Computed values

We ran DFT (r2SCAN) on CeThS4 (P4/mmm) and found that its bulk over shear modulus is 3.13, its longitudinal sound speed is 4.66 km/s, its transverse sound speed is 2.21 km/s, its mean sound speed is 2.48 km/s, its Debye temperature is 256 K and its minimum lattice thermal conductivity is 0.60 W/(m K).
We ran DFT (r2SCAN) on Mn2 Ru1 Ta3 (P4/mmm, No. 123) (remark: metallic, and in good metals electrons carry most of the heat) and found that its bulk over shear modulus is 2.15, its longitudinal sound speed is 5.47 km/s, its transverse sound speed is 2.93 km/s, its mean sound speed is 3.27 km/s, its Debye temperature is 398 K and its minimum lattice thermal conductivity is 1.1 W/(m K).
We ran r²SCAN+rVV10 on Po2 Se3 (C2/m, No. 12) and found that its states at Fermi level with spin-orbit coupling is 0.31 per eV per atom.
When S5 Sb1 Y5 (C2/m, No. 12) is calculated with r²SCAN+rVV10, the volume is 25 Å³ per atom.
We ran DFT (r2SCAN) on Al2 C3 N6 (R-3c, No. 167) and found that its mean phonon frequency (Al) is 364 cm-1, its mean phonon frequency (C) is 903 cm-1 and its mean phonon frequency (N) is 644 cm-1.
We ran DFT (PBEsol) on Ga2 Pd1 Pt1 Ti2 (P-6m2, No. 187) (remark: without LO-TO splitting) and found that its highest zone-center phonon is 294 cm⁻¹.
We ran hybrid DFT (HSE06) on C1 S3 Tl2 (C2/c, No. 15) and found that its calculated least direct gap is 2.42 eV, its calculated band gap with spin-orbit coupling is 2.07 eV and its calculated least direct gap with spin-orbit coupling is 2.37 eV.
We ran r²SCAN+D3(BJ)-ATM on In1 Li1 Pd2 (Fm-3m, No. 225) and found that its density of states within about 0.2 eV of the Fermi level is 0.398 states/eV per atom and its mean Fermi velocity is 7.893 10⁵ m/s.
We ran hybrid DFT (HSE06) on La2 Mg1 O4 (P4_2/ncm, No. 138) and found that its calculated band gap is 4.6 eV.
When a H_i center in Ba2 Ga1 In1 O5 (Imma, No. 74) is calculated with r²SCAN with HSE06 band edges, the transition level above valence band (+1/-1) is 2.32 eV.
We ran DFT (r2SCAN) on Al1 Co1 Ir1 Ti1 (F-43m, No. 216) and found that its density is 10.07 g/cm³, its mean distance to the nearest neighbour is 2.594 Å, its lattice constant a is 5.992 Å and its mean distance from the Ti site to its 8 nearest neighbours is 2.594 Å.
When Sc2ZrAlN (P4/mmm) is calculated with DFT (r2SCAN), the shear modulus is 91.9 GPa, the Young's modulus is 223 GPa, the Poisson ratio is 0.21, the density is 4.29 g/cm³, the hydrostatic bulk modulus is 128 GPa and the universal anisotropy index is 0.02.